DFT results

* cubic antiperovskite MgNi3C: r²SCAN scattering efficiency of the strongest Raman line 0 ×10⁻⁹ per cm per sr, sum of the scattering efficiencies of all Raman lines 0 ×10⁻⁹ per cm per sr